We ran r2SCAN on tetragonal Ga10NiCe2(101) (I4/mmm) (Ga termination above Ga, Ga, Ga and Ce) and found that its E_vac − EF is 4.17 eV.
We ran r2SCAN on tetragonal Al5GaSc2(112) (P4/mmm) and found that its E_vac − EF is 4.31 eV.
When tetragonal Mn2YB2(105) (I4/mmm) is calculated with r2SCAN, the E_vac − EF is 3.05 eV.
When the (010) surface of La2WMoC3 (Cm) (8.5 Å film) is calculated with r2SCAN+SOC, the E_vac − EF is 2.83 eV.
We ran r2SCAN on trigonal Sn2Ba(10-11) (P-3m1) and found that its E_vac − EF is 3.39 eV.
When a film with its surfaces parallel to the (110) planes of In3Zr5 (thickness ≈ 8 Å, indexed as {101} in the underlying tetragonal cell, Al substituted for the outermost In) is calculated with HSE12, the E_vac − EF is 4.08 eV.
We ran r2SCAN on hexagonal Ga2Co3La(10-10) (P6/mmm) (half a layer of Co termination above 2 Ga) and found that its E_vac − EF is 3.87 eV.
When a film with its surfaces parallel to the (001) planes of ZnPdYb (t ≈ 8 Å, outermost Yb atoms replaced with La) is calculated with HSE06, the E_vac − EF is 2.61 eV.